First-principles data

ZnTe in F-43m, Cl on Te's site next to a vacancy of Zn; DFT-r2SCAN; pair binding energy for Cl_Te^{+} + Vac_Zn^{2-} ⇌ (Cl_Te–Vac_Zn)^{-} (positive means attraction) 1.15 eV
HfZrO4 in Pc, W on Hf's site next to a vacancy of Hf, an ordered alloy; DFT-r2SCAN (remark: W_Hf–v_Hf(-5) may not be converged; W_Hf–v_Hf can rearrange into a lower defect; v_Hf can rearrange into a lower defect; a level of W_Hf–v_Hf may be missing); pair binding energy for W_Hf^{-} + Vac_Hf^{4-} ⇌ (W_Hf–Vac_Hf)^{5-} (positive means attraction) -0.32 eV
beta-Ga2O3 in C2/m, monoclinic, complex formed by Ca replacing Ga and Zr replacing Ga; DFT-HSE06; pair binding energy for Ca_Ga^{0} + Zr_Ga^{+} ⇌ (Ca_Ga–Zr_Ga)^{+} (positive means attraction) 0.27 eV; pair binding energy for Ca_Ga^{-} + Zr_Ga^{+} ⇌ (Ca_Ga–Zr_Ga)^{0} (positive means attraction) 0.55 eV
rhombohedral perovskite LaAlO3, complex formed by Si replacing Al and an O vacancy; DFT-r2SCAN; pair binding energy for Si_Al^{+} + Vac_O^{2+} ⇌ (Si_Al–Vac_O)^{3+} (positive means attraction) -0.08 eV; pair binding energy for Si_Al^{+} + Vac_O^{+} ⇌ (Si_Al–Vac_O)^{2+} (positive means attraction) -0.04 eV; pair binding energy for Si_Al^{+} + Vac_O^{0} ⇌ (Si_Al–Vac_O)^{+} (positive means attraction) 0.20 eV
CaF2 in Fm-3m, Na on Ca's site next to a vacancy of Ca; DFT-r2SCAN; pair binding energy for Na_Ca^{-} + Vac_Ca^{-} ⇌ (Na_Ca–Vac_Ca)^{2-} (positive means attraction) -0.20 eV
diamond (C), complex formed by a B substitutional and a B substitutional; DFT-r2SCAN; pair binding energy for B_C^{-} + B_C^{-} ⇌ (B_C–B_C)^{2-} (positive means attraction) -2.27 eV
α-quartz SiO2 in P3221, B on Si's site next to P on Si's site; DFT-r2SCAN; pair binding energy for B_Si^{0} + P_Si^{+} ⇌ (B_Si–P_Si)^{+} (positive means attraction) 0.35 eV; pair binding energy for B_Si^{-} + P_Si^{+} ⇌ (B_Si–P_Si)^{0} (positive means attraction) 1.39 eV
anatase TiO2, complex formed by Mg replacing Ti and a H interstitial defect; DFT-r2SCAN; pair binding energy for Mg_Ti^{2-} + H_i^{+} ⇌ (Mg_Ti–H_i)^{-} (positive means attraction) 0.38 eV
2H-MoS2, complex formed by Cl replacing S and W replacing Mo; DFT-r2SCAN; pair binding energy for Cl_S^{+} + W_Mo^{0} ⇌ (Cl_S–W_Mo)^{+} (positive means attraction) -0.05 eV; pair binding energy for Cl_S^{0} + W_Mo^{0} ⇌ (Cl_S–W_Mo)^{0} (positive means attraction) -0.08 eV
zinc-blende InP in F-43m, Se on P's site next to a vacancy of P; DFT-HSE06; pair binding energy for Se_P^{+} + Vac_P^{+} ⇌ (Se_P–Vac_P)^{2+} (positive means attraction) -0.08 eV
bixbyite In2O3 in Ia-3, Ti on In's site next to a vacancy of In; DFT-HSE06; pair binding energy for Fermi level at the conduction band minimum (positive means attraction) 1.55 eV; pair binding energy for neutral pair from neutral constituents (positive means attraction) 1.32 eV
cassiterite (SnO2), complex formed by Ga replacing Sn and In replacing Sn; DFT-HSE06; pair binding energy for Fermi level in the middle of the gap (positive means attraction) -0.35 eV; pair binding energy for Fermi level at the conduction band minimum (positive means attraction) -0.35 eV
monoclinic HfO2, complex formed by F replacing O and an O vacancy; DFT-HSE06; pair binding energy for F_O^{+} + Vac_O^{2+} ⇌ (F_O–Vac_O)^{3+} (positive means attraction) -0.38 eV; pair binding energy for F_O^{+} + Vac_O^{+} ⇌ (F_O–Vac_O)^{2+} (positive means attraction) -0.24 eV; pair binding energy for F_O^{+} + Vac_O^{0} ⇌ (F_O–Vac_O)^{+} (positive means attraction) 0.02 eV; pair binding energy for F_O^{+} + Vac_O^{-} ⇌ (F_O–Vac_O)^{0} (positive means attraction) 0.34 eV; pair binding energy for F_O^{0} + Vac_O^{-} ⇌ (F_O–Vac_O)^{-} (positive means attraction) 0.49 eV; pair binding energy for F_O^{0} + Vac_O^{2-} ⇌ (F_O–Vac_O)^{2-} (positive means attraction) 0.54 eV
diamond cubic Si in Fd-3m, cubic, complex formed by a Ga substitutional and a Na interstitial defect; DFT-HSE06; pair binding energy for Fermi level at the valence band maximum (positive means attraction) 0.63 eV; pair binding energy for Fermi level in the middle of the gap (positive means attraction) 0.63 eV; pair binding energy for Fermi level at the conduction band minimum (positive means attraction) 0.63 eV; pair binding energy for neutral pair from neutral constituents (positive means attraction) 1.77 eV
zinc-blende GaP in F-43m, cubic, complex formed by Mg replacing Ga and O replacing P; DFT-HSE06; pair binding energy for Fermi level at the valence band maximum (positive means attraction) 1.39 eV; pair binding energy for Fermi level in the middle of the gap (positive means attraction) 1.39 eV; pair binding energy for Fermi level at the conduction band minimum (positive means attraction) 0.73 eV; pair binding energy for neutral pair from neutral constituents (positive means attraction) 2.77 eV
w-AlN, complex formed by Zn replacing Al and Zn replacing Al; PBE0; pair binding energy for Zn_Al^{0} + Zn_Al^{+} ⇌ (Zn_Al–Zn_Al)^{+} (positive means attraction) 0.26 eV; pair binding energy for Zn_Al^{0} + Zn_Al^{0} ⇌ (Zn_Al–Zn_Al)^{0} (positive means attraction) 0.11 eV; pair binding energy for Zn_Al^{-} + Zn_Al^{0} ⇌ (Zn_Al–Zn_Al)^{-} (positive means attraction) 0.28 eV; pair binding energy for Zn_Al^{-} + Zn_Al^{-} ⇌ (Zn_Al–Zn_Al)^{2-} (positive means attraction) -0.63 eV
monoclinic ZrO2, complex formed by C replacing O and La replacing Zr; DFT-r2SCAN; pair binding energy for C_O^{+} + La_Zr^{-} ⇌ (C_O–La_Zr)^{0} (positive means attraction) 0.77 eV; pair binding energy for C_O^{0} + La_Zr^{-} ⇌ (C_O–La_Zr)^{-} (positive means attraction) 0.69 eV; pair binding energy for C_O^{2-} + La_Zr^{-} ⇌ (C_O–La_Zr)^{3-} (positive means attraction) -0.80 eV
4H-SiC in P63mc, hexagonal, complex formed by vanadium replacing Si and a Si vacancy; DFT-HSE06 (remark: V_Si–v_Si(-4) may not be converged; V_Si–v_Si can rearrange into a lower defect; v_Si can rearrange into a lower defect); pair binding energy for V_Si^{-} + Vac_Si^{3-} ⇌ (V_Si–Vac_Si)^{4-} (positive means attraction) -0.18 eV
zinc-blende ZnS in F-43m, Ag on Zn's site next to a vacancy of Zn; DFT-HSE06 (remark: the host may rearrange around Ag_Zn–v_Zn(0); Ag_Zn–v_Zn can rearrange into a lower defect); pair binding energy for neutral pair from neutral constituents (positive means attraction) 0.58 eV
zinc-blende CdTe in F-43m, Cl on Te's site next to a vacancy of Cd; DFT-r2SCAN; pair binding energy for Cl_Te^{+} + Vac_Cd^{2-} ⇌ (Cl_Te–Vac_Cd)^{-} (positive means attraction) 1.02 eV
HfSiO4 in I41/amd, tetragonal, complex formed by B replacing Si and F replacing O; PBE0 (remark: the host may rearrange around F_O(-1)); pair binding energy for B_Si^{-} + F_O^{-} ⇌ (B_Si–F_O)^{2-} (positive means attraction) -0.35 eV
wurtzite ZnO in P63mc, hexagonal, complex formed by Si replacing Zn and Sn replacing Zn; DFT-HSE06; pair binding energy for Si_Zn^{2+} + Sn_Zn^{+} + e⁻ ⇌ (Si_Zn–Sn_Zn)^{2+} (positive means attraction) 0.31 eV
BN in F-43m, cubic, complex formed by O replacing N and Si replacing B; DFT-r2SCAN; pair binding energy for O_N^{+} + Si_B^{+} ⇌ (O_N–Si_B)^{2+} (positive means attraction) -0.91 eV; pair binding energy for O_N^{-} + Si_B^{+} ⇌ (O_N–Si_B)^{0} (positive means attraction) 1.94 eV
CuAu-I ordered InGaAs2 in P-4m2, Si on Ga's site next to a vacancy of In, an ordered alloy; DFT-HSE06 (remark: Si_Ga–v_In can rearrange into a lower defect; v_In can rearrange into a lower defect); pair binding energy for Si_Ga^{+} + Vac_In^{-} ⇌ (Si_Ga–Vac_In)^{0} (positive means attraction) 0.43 eV
theta-Al2O3, complex formed by Ga replacing Al and Ga replacing Al; DFT-HSE06 (remark: some electrons of Ga_Al–Ga_Al(-2) may be the host's own; the host may rearrange around Ga_Al–Ga_Al(-2)); pair binding energy for Ga_Al^{0} + Ga_Al^{0} + 2 e⁻ ⇌ (Ga_Al–Ga_Al)^{2-} (positive means attraction) 0.10 eV
wurtzite GaN, complex formed by Mn replacing Ga and P replacing N; DFT-HSE06; pair binding energy for Mn_Ga^{2+} + P_N^{0} ⇌ (Mn_Ga–P_N)^{2+} (positive means attraction) 0.89 eV; pair binding energy for Mn_Ga^{+} + P_N^{0} ⇌ (Mn_Ga–P_N)^{+} (positive means attraction) 0.90 eV; pair binding energy for Mn_Ga^{0} + P_N^{0} ⇌ (Mn_Ga–P_N)^{0} (positive means attraction) 0.69 eV; pair binding energy for Mn_Ga^{-} + P_N^{0} ⇌ (Mn_Ga–P_N)^{-} (positive means attraction) -0.03 eV
hexagonal La2O3 in P-3m1, trigonal, complex formed by Y replacing La and a H interstitial defect; DFT-HSE06; pair binding energy for Fermi level at the host's own trapped hole's level (positive means attraction) 0.11 eV; pair binding energy for Fermi level in the middle of the gap (positive means attraction) 0.25 eV
rutile GeO2, complex formed by N replacing O and Si replacing Ge; DFT-r2SCAN (remark: N_O–Si_Ge(+5) may not be converged; N_O(+5) can rearrange into a lower defect; N_O(+5) may not be converged; the host may rearrange around N_O(+5)); pair binding energy for N_O^{5+} + Si_Ge^{0} ⇌ (N_O–Si_Ge)^{5+} (positive means attraction) 1.95 eV
InGaZnO4 in P2/m, monoclinic, complex formed by Sn replacing In and a Zn vacancy, ordered alloy; DFT-HSE06 (remark: the host may rearrange around Sn_In–v_Zn(+1); Sn_In–v_Zn can rearrange into a lower defect; the host may rearrange around v_Zn(+1); a lower state of v_Zn(+1) may be missing); pair binding energy for Fermi level at the valence band maximum (positive means attraction) -1.18 eV